Calculated properties

crystal & space group & functional & result \\
\hline
Mg$_2$AlNbO$_6$ & Fm-3m & r2SCANh & conventional cell volume 428.0 Å³; number of formula units Z 4; volume per atom 10.70 Å³ \\
Li$_2$SbBr$_4$ & I4/mmm & r2SCAN+rVV10 & conventional cell volume 369.2 Å³; number of atoms in the cell 14 \\
Ti$_3$NiSi$_4$ & Pm & PBEsol & conventional cell volume 110.0 Å³; number of atoms in the cell 8 \\
ordered Si$_{0.5}$Ge$_{0.5}$ & R3m & GFN1-xTB (tight binding) & conventional cell volume (hexagonal axes) 554.3 Å³; number of atoms in the cell 24; volume per atom 23.09 Å³ \\
Pd$_2$Au$_3$In & Fddd & r²SCAN & conventional cell volume 814.6 Å³; number of atoms in the cell 48; volume per atom 16.97 Å³ \\
TaIr & P4/mmm & r2SCAN+rVV10 & conventional cell volume 31.38 Å³; number of formula units Z 1 \\
CsKMnF$_2$Cl$_4$ & I-4m2 & WC & conventional cell volume 455.2 Å³; number of formula units Z 2 \\
In$_2$GaP$_2$Sb & P3m1 & PBEsol & conventional cell volume 317.1 Å³; number of formula units Z 2 \\
Ti$_6$Nb$_2$CN$_7$ & R-3m & r²SCAN & conventional cell volume (hexagonal axes) 474.2 Å³; number of formula units Z 3; volume per atom 9.880 Å³ \\
Cs2InBr5 & P4/mmm & SevenNet-l3i5 (machine-learned potential) & conventional cell volume 354.5 Å³; number of formula units Z 1 \\
Na$_4$GeO$_3$(O$_2$) & P-1 & r²SCAN & conventional cell volume (Z = 2) 272.8 Å³ \\
HgCd$_3$S$_3$Se & P3m1 & SevenNet-0 (machine-learned potential) & conventional cell volume 218.6 Å³; number of formula units Z 1 \\